1. tetragonal Sn$_4$Ag$_3$CaSr$_2$ (space group P$\bar{4}$m2, no. 115): r2SCAN meta-GGA number of electrons in occupied 4d states per Ag atom 9.8, centroid of the occupied Ag 4d PDOS (E$_F$ = 0) -4.91 eV, number of electrons in occupied 5s states per Sn atom 1.6, centroid of the occupied Sn 5s PDOS (E$_F$ = 0) -7.03 eV, number of electrons in occupied 5p states per Sn atom 3.4, centroid of the occupied Sn 5p PDOS (E$_F$ = 0) -1.97 eV
2. tetragonal InGa$_3$Ba (space group I4mm, no. 107), constrained to the BaGa$_3$Al lattice: DFT (PBEsol) (remark: without LO-TO splitting) highest phonon wavenumber at q = 0 (without LO–TO splitting) 201 cm-1
3. rock-salt SrPo: HSE06+D3 total magnetic moment per atom 0.00 μB/atom
4. tetragonal NdPrSb (space group I4/mmm, no. 139): r²SCAN, from the optical spectrum Drude plasma frequency 2.93 eV
5. melt-quenched amorphous La–Si–O (18.2 at.% La, 18.2 at.% Si and 63.6 at.% O), oxygen vacancy, mean of the individual site values: r2SCAN meta-GGA (remark: the same calculation in HSE06 failed its lab check; a learned potential made the glass) transition level ε(2+/+) measured from the VBM 3.77 eV, transition level ε(+/0) measured from the VBM 2.13 eV, transition level ε(0/-) measured from the VBM 4.41 eV, transition level ε(-/2-) measured from the VBM 4.77 eV, transition level ε(2+/0) measured from the VBM 2.95 eV, transition level ε(0/2-) measured from the VBM 4.59 eV
6. WMo2S6, sheet: HISS E$_{vac}$ − E$_{VBM}$ 6.50 eV
7. monoclinic C$_6$H$_{13}$NO$_4$ (space group P2/c, no. 13): r²SCAN+rVV10 single-crystal elastic constant C11 33.0 GPa, single-crystal elastic constant C12 12.5 GPa, single-crystal elastic constant C13 21.2 GPa, single-crystal elastic constant C22 18.3 GPa, single-crystal elastic constant C23 13.2 GPa, single-crystal elastic constant C33 54.0 GPa
8. orthorhombic MgYKTe$_3$ (space group Cmcm, no. 63): r²SCAN+rVV10 distance to the convex hull 31 meV/atom, cohesive energy 3.86 eV atom⁻¹, ρ 4.37 g/cc, E$_{form}$ (SOC) -1.415 eV atom⁻¹
9. hexagonal Fe$_3$Zr$_2$Ge (space group P6$_3$/mmc, no. 194), (10$\bar{1}$0)-oriented surface, terminated by 2 Fe over Zr$_2$Fe: r2SCAN meta-GGA work function φ 3.96 eV
10. trigonal Mo$_2$WO$_6$ (space group P$\bar{3}$1m, no. 162): r²SCANh calculated smallest direct gap 1.34 eV, bandgap calculated with spin–orbit coupling (SOC) 1.10 eV, ρ 8.02 g/cc
11. rhombohedral BaMn$_3$C$_4$O$_{12}$ (space group R32, no. 155): HSE06 hybrid DFT calculated bandgap 5.29 eV
12. tetragonal InFrO$_2$ (space group I$\bar{4}$2d, no. 122): DFT (PBEsol) hole conductivity effective mass (directional harmonic mean) 2.909 m0, Hill shear modulus 16.80 GPa, Hill Young's modulus E$_H$ 45.25 GPa, elastic modulus C$_{11}$ 100.7 GPa, elastic modulus C$_{12}$ 36.25 GPa
13. trigonal Zn$_2$SrF$_6$ (space group P$\bar{3}$1m, no. 162): r2SCAN meta-GGA in-plane (ab) hole effective mass 5.5 m0, hole mass parallel to the c-axis 42 m0
14. Dy4Zn5Ge6 (space group Cmc21): r2SCAN meta-GGA E$_{form}$ -0.65 eV atom⁻¹
15. amorphous Sb18Se51Te31: r²SCAN+rVV10 (remark: a learned potential made the glass) mass density 5.25 g/cc
16. orthorhombic Mg$_2$BaO$_3$ (space group Immm, no. 71), electrons: r²SCAN + spin-orbit coupling thermoelectric power at 900 K and a carrier density of 1e+18 cm⁻³ -585 μV/K, thermoelectric power at 900 K and a carrier density of 1e+19 cm⁻³ -388 μV/K, thermoelectric power at 900 K and a carrier density of 1e+20 cm⁻³ -204 μV/K, thermoelectric power at 900 K and a carrier density of 1e+21 cm⁻³ -78 μV/K
17. orthorhombic Zn$_3$Ti (space group Pmmn, no. 59): r2SCAN meta-GGA worst-axis ρ$_{0λ}$ 19.6 ×10⁻¹⁶ Ω m²
18. Sc3Ag3VSe8 (space group R-3m): r2SCAN meta-GGA ρ 5.571 g/cc, ⟨d$_{NN}$⟩ 2.681 Å, cell length a 7.678 Å, c-axis lattice parameter 19.99 Å, mean distance between the vanadium site and the 6 closest atoms 2.595 Å
19. CdHg3ZnTe5 (space group R3m): PET-OMat-S (machine-learned potential) Hill shear modulus 15.13 GPa, Hill Young's modulus E$_H$ 39.43 GPa, elastic modulus C$_{11}$ 56.41 GPa, elastic modulus C$_{12}$ 22.08 GPa, elastic modulus C$_{13}$ 19.99 GPa, elastic modulus C$_{33}$ 63.60 GPa
20. Ca4GeN4 (space group P21/c), N vacancy, site 4e at 0.09 0.75 0.51: r²SCAN with HSE06 band edges (remark: further charges may be stable) number of unpaired electrons in the +3 charge state 0.00, number of unpaired electrons in the +2 charge state 1, number of unpaired electrons in the +1 charge state 0.00
21. film of MnIr(110) on WO$_3$(001): r²SCAN+rVV10 (remark: this method failed a lab check: work of separation) ideal work of separation (W$_{sep}$) 1.32 J m-2
22. cubic AgLiTe (space group F$\bar{4}$3m, no. 216): r2SCAN meta-GGA electron band mass 0.10 m0
23. monoclinic Al$_8$IrRh$_2$ (space group Cm, no. 8): r2SCAN meta-GGA CIELAB lightness L* 74, CIELAB a* -1, color parameter b* 1, colour coordinate C* (CIELAB) 1
24. tetragonal Na$_2$KBN$_2$ (space group I4/mmm, no. 139): r2SCAN meta-GGA ε$_∞$ 3.01, ε$_{ionic}$ 5.91, refractive index 1.74, refractive index anisotropy (Δn) 0.137, electronic zero-frequency reflectivity R(0) 0.072, clamped-ion polarisability 8.70 Å³ per formula unit
25. orthorhombic Mg$_2$Cu$_2$O$_3$ (space group Pmn2$_1$, no. 31): r2SCAN meta-GGA E$_{form}$ -1.86 eV atom⁻¹
26. orthorhombic RhCaAs$_2$ (space group Cmcm, no. 63): r2SCAN meta-GGA reflectance at 450 nm 43 %, reflectance at 550 nm 46 %, reflectance at 633 nm 48 %, reflectance at 650 nm 49 %
27. Na3POS3 (space group Cmc21), electrons: r²SCAN + spin-orbit coupling thermoelectric power at room temperature and a carrier density of 1e+18 cm⁻³ -453 μV/K, thermoelectric power at room temperature and a carrier density of 1e+19 cm⁻³ -260 μV/K, thermoelectric power at room temperature and a carrier density of 1e+20 cm⁻³ -102 μV/K, thermoelectric power at room temperature and a carrier density of 1e+21 cm⁻³ -49 μV/K
28. tetragonal IrRu$_2$YC (space group P4/mmm, no. 123): r2SCAN meta-GGA modulus of elasticity in shear 138 GPa, Young's modulus (Y) 347 GPa, Poisson's ratio 0.26, ρ 11.5 g/cc, modulus of hydrostatic compression 240 GPa, universal elastic anisotropy (A$_U$) 0.07
29. monoclinic Mn$_2$CoS$_3$ (space group Cc, no. 9): r²SCAN+rVV10 ρ 3.69 g/cc, decomposition energy (negative if stable) 19 meV/atom, cohesive energy 4.41 eV atom⁻¹
30. orthorhombic PtNi$_5$ (space group Amm2, no. 38): r²SCAN + spin-orbit coupling magnetocrystalline anisotropy K 1.44 MJ/m³, MAE 0.12 meV per magnetic atom, μ₀H_a 5.3 T, dimensionless magnetic hardness (κ) 1.96, theoretical limit of the magnetic energy product (BH)_max 94 kJ/m³, μ₀M_spin 0.69 T
31. hexagonal La2O3 (space group P-3m1), +1% uniaxial strain along [11-20]: DFT (PBEsol) ΔE vs. the undeformed cell 0.434 meV/atom, stress along the uniaxial loading direction (positive for tension) 0.929 GPa
32. rhombohedral CoFe$_3$Sb$_2$P$_6$O$_{24}$ (space group R3, no. 146): r²SCAN+U local magnetic moment on Co -2.97 μB